Simulation summary

LiRu2Ga3 [Cmmm] by r2SCAN → magnitude of the Ru quadrupole coupling constant 19.1 MHz, highest Ru NQR frequency 5.71 MHz
P4SiSe8 [#216] by r2SCAN → directionally averaged hole effective mass (harmonic mean) 0.451 m_e
Na5LiNi2(CO3)2(PO4)2 [#6] by r2SCAN+U → occupation n_3d per Ni atom 8.2, centroid of the occupied Ni 3d PDOS (E_VBM = 0) -2.33 eV, occupation n_2p per C atom 1.4, centroid of the occupied C 2p PDOS (E_VBM = 0) -6.11 eV, occupation n_3p per P atom 1.1, centroid of the occupied P 3p PDOS (E_VBM = 0) -5.14 eV
C26H34N8NiO6S2 [P-1] by r2SCAN+rVV10 shifted to the HSE06 gap → calculated blueshift of the absorption onset from the bandgap 0.04 eV, absorption threshold for vertical transitions at α = 10 μm⁻¹ 3.19 eV, direct absorption coefficient at 589 nm 0.00 per μm, ideal PCE at 0.5 μm absorber thickness (direct transitions only) 5.0 %
Ga3AlN4 [Cm] by r2SCAN → bulk/shear modulus ratio 1.70, speed of sound (longitudinal) 8.11 km s⁻¹, v_t 4.65 km s⁻¹, Debye-averaged speed of sound 5.17 km s⁻¹, Debye temperature θ_D 689 K, minimum lattice thermal conductivity κ_min 1.9 W/(m K)
Ba2FeSbO6 [#225] by r2SCAN → Néel temperature T_N 55 K, mean-field critical temperature 127 K, Curie–Weiss temperature -316 K, total magnon bandwidth W_mag 25 meV, maximum magnon velocity 15 km s⁻¹, min. magnon speed 4.3 km s⁻¹; vs experiment: Ba2FeSbO6 (hexagonal perovskite): Néel temperature = 12 K
Ti3O3N2 [#8], v_N, crystallographic site 2a located at 0.82, 0, 0.06 by r2SCAN with HSE06 band edges (remark: further charges may be stable) → ε(3+/2+) − E_v 2.86 eV, E_c − ε(3+/2+) 0.12 eV
Li2In2SiS6 [Cc] by HSE06 → E_f -0.98 eV per atom
NiAlAtO6 [P42nm] by r2SCAN+U → maximum local spin magnetic moment μ_spin within a sphere 1.66 Bohr magnetons, energy of the lowest competing magnetic order relative to the lowest altermagnetic order -20 meV per magnetic atom
La3Ru3Ga [#63], 99Ru Mössbauer spectrum by r2SCAN → average Mössbauer isomer shift (IS) referenced to ruthenium metal -0.02 mm/s
BaAgBiSe3 [#11] by r2SCAN+rVV10 → average frequency weighted by the Ag partial VDOS 79 cm^-1, average frequency weighted by the Ba partial VDOS 81 cm^-1, average frequency weighted by the Bi partial VDOS 72 cm^-1, average frequency weighted by the Se partial VDOS 121 cm^-1
BaRh2Zn2 [#139], Rh_i×, 25-atom simulation cell by PBEsol → maximum displacement of a host atom from its unrelaxed position 0.458 Å
C18H15NO5 [#9] by r2SCAN+rVV10 → E_f -0.23 eV per atom
Y3ZnN [#123] by WC (remark: doubtful: it includes the strain energy of another functional's geometry) → E_f -0.90 eV per atom
HfTi5N5 [#12] by r2SCAN → crystal density 6.84 g/cm³, energy above the convex hull of competing phases 37 meV per atom, cohesive energy E_c 6.70 eV per atom, DOS at the Fermi level 0.50 per eV per atom
InAl2N3 [#146], v_N× (site 4 of 4), 24-atom host supercell, chemical potentials taken from the elemental phases by r2SCAN → ΔE_f 6.15 eV
ScIn3S6 [R3] by r2SCAN+rVV10 with the gap of HSE06, with independent particles → maximum principal index of refraction at λ = 1550 nm 2.75
Eu3Ge2As4 [#14] by r2SCAN+rVV10 → mean atomic volume 25.3 Å³ per atom
Na4LiInO4 [Pmmn] by r2SCAN → crystal density 3.27 g/cm³, energy above the convex hull of competing phases 57 meV per atom, cohesive energy E_c 3.57 eV per atom
Pd9AgBi2 [#123] by r2SCAN → CIELAB lightness L* 85, color coordinate a* -2, b* 3, CIE 1976 a,b chroma 4
Zr2Ni(110) [I4/mcm] on SrSb2O6(11-20) [P-31m] by r2SCAN+rVV10 → shortest film–substrate distance 2.00 Å, interface dipole potential step ΔV -1.21 eV
CoI2O9 [#165] by r2SCAN+U → shear modulus G 103 GPa, elastic modulus 237 GPa
HfO2(111) (baddeleyite type) covered by Co(0001) by r2SCAN+rVV10 (remark: this method failed a lab check: a work of adhesion's change between two substrates) → interfacial cleavage energy 1.30 J/m2, adhesion energy W_ad (capped at twice the metal's surface energy) 1.30 J/m2, contact angle 119 °
RbTl2Sn2Cl7 [#44] by r2SCAN+rVV10 shifted to the HSE06 gap → long-wavelength refractive index 2.05, optical dielectric constant 4.19, n(589 nm) 2.19, static electronic birefringence 0.102, birefringence Δn at 589 nm 0.167, Abbe number 7.7
Na3PtH4 [#63] by r2SCAN → d_NN(Pt–H) 1.65 Å, d_NN(Na–H) 2.28 Å
Zr2Rh3Si [#166] by PBEsol → E_f -0.93 eV per atom
Ni5Ti3O12 [#146], gap: HSE06, wavelength: 589, thickness: 200 by r2SCAN+U with independent particles and HSE06's gap, at long wavelengths → n(0) (IPA) 2.61, long-wavelength birefringence in the independent-particle approximation 0.167
Nb3Cl8 [P-3m1] by r2SCAN+rVV10 and HSE06 → static k value 7.8
AlSbO3 [R-3], F on O's site by the study of a defect in HSE06 (with r2SCAN+rVV10's lattice and size correction) → E_A − E_VBM of the defect (HSE06) 3.34 eV, deepest defect level from the nearest band edge (HSE06) 1.77 eV, E_C − E_D for F (HSE06) 1.77 eV
Pd3InSn2 [Cmcm], (100) surface, 12.2 Å film by HSE06 → calculated band gap 0.00 eV
Sc2FeZnC [#123], (110) facet, outermost layer 2 Sc, subsurface FeZnC by r2SCAN → work function Φ 3.35 eV
AuGaSe2 [P42/m] by r2SCAN+rVV10 → ΔE_hull 81 meV per atom, cohesive energy E_c 3.44 eV per atom, crystal density 6.19 g/cm³, ΔE_f with SOC -0.359 eV per atom